BaH2In2Sn2Sr [Pm], (1,1) superlattice by r²SCAN → atomic volume 25.8 A^3/atom
K3Sm2YSe6 [C2/m] by r²SCAN+rVV10 → b-axis electron effective mass 0.47 m_0, m_e*[100] 0.47 m_0, electron effective mass perpendicular to the ab plane 0.73 m_0
CsO12P4Y [P21/c] by HSE06 → calculated lowest direct bandgap 7.66 eV, calculated energy gap including spin-orbit interaction 7.67 eV
IrCuCdH6 [C2] by r²SCAN → distance to the convex hull 35 meV atom⁻¹, crystal binding energy relative to isolated atoms 2.93 eV/atom, crystallographic density D_x 6.83 g/cc, E_form (SOC) -0.025 eV/atom